Computed values

Task: estimate the r²SCAN+U+rVV10 result for ZnV2Cl6 [C2/m].
Answer: energy above hull (E_hull) 4 meV per atom and density 3.28 g/cm3

Q: What does r²SCAN+rVV10 give for C12H26Br2N2O2 [P-1, no. 2]?
A: The energy above hull (E_hull) is 114 meV per atom, the cohesive energy (E_coh) is 4.20 eV atom⁻¹ and the density is 1.71 g/cm3.

Q: What does r²SCAN+rVV10 give for C20H36Cl2CuN12O8 [P-1, no. 2]?
A: The energy above hull (E_hull) is 393 meV per atom, the cohesive energy (E_coh) is 4.27 eV atom⁻¹ and the density is 1.67 g/cm3.

Task: estimate the r²SCAN+U result for Gd4 O11 U2 [C2, no. 5].
Answer: energy above hull (E_hull) 50 meV per atom and density 8.88 g/cm3

Q: What does r²SCAN+rVV10 give for Cs3BiSe3 [P213]?
A: The energy above hull (E_hull) is 0.0 meV per atom, the cohesive energy (E_coh) is 3.01 eV atom⁻¹, the density is 4.79 g/cm3 and the ΔHf (incl. SOC) is -1.126 eV atom⁻¹.

Q: What does r²SCAN+rVV10 give for Na3 Sr2 Te6 U1 [C2/m, no. 12]?
A: The energy above hull (E_hull) is 16 meV per atom, the cohesive energy (E_coh) is 3.73 eV atom⁻¹, the density is 5.15 g/cm3 and the ΔHf (incl. SOC) is -1.376 eV atom⁻¹.

Task: estimate the r²SCAN+rVV10 result for C14H12N4O2S [P-1, no. 2].
Answer: energy above hull (E_hull) 265 meV per atom, cohesive energy (E_coh) 5.04 eV atom⁻¹ and density 1.53 g/cm3

Q: What does r²SCAN+rVV10 give for C8H12Br4 [P2_1/c, no. 14]?
A: The energy above hull (E_hull) is 98 meV per atom, the cohesive energy (E_coh) is 4.08 eV atom⁻¹ and the density is 2.52 g/cm3.